DFT results

compound, symmetry, method, Hf-5d N(EF) per eV per Hf atom, Zr-4d N(EF) per eV per Zr atom, C-2p N(EF) per eV per C atom
Hf4ZrC4, I4/m, r²SCAN, 0.28, 0.39, 0.088